Simulation summary

zinc-blende SiGe (space group F-43m) (-0.5% uniaxial strain along [110]) was studied in PBEsol on HSE06 bands + SOC, where its isotropic average of the electron mobility at T = 300 K equals 998.6 cm2/V·s, its μe along the stress axis at 300 K equals 833.9 cm2/V·s, its mean transverse electron mobility (⊥ to the loading axis, 300 K) equals 1081 cm2/V·s, its hole mobility μh at 300 K (averaged over directions) equals 1915 cm2/V·s, its μh along the stress axis at 300 K equals 3142 cm2/V·s and its 300 K mobility of holes averaged over directions perpendicular to the stress equals 1302 cm2/V·s.